{"formula": "Pd6Ti5Zr", "sg": "Cmmm", "xc": "r2SCAN", "states at the Fermi level per eV per atom of its element (Zr 4d)": 0.89, "states at the Fermi level per eV per atom of its element (Ti 3d)": 1.29, "states at the Fermi level per eV per atom of its element (Pd 4d)": 0.28}
{"formula": "As2Ca4N", "sg": "I4/mmm", "xc": "r2SCAN", "states at the Fermi level per eV per atom of its element (Ca 3d)": 0.13, "states at the Fermi level per eV per atom of its element (As 4s)": 0.004, "states at the Fermi level per eV per atom of its element (As 4p)": 0.86, "states at the Fermi level per eV per atom of its element (N 2p)": 0.69}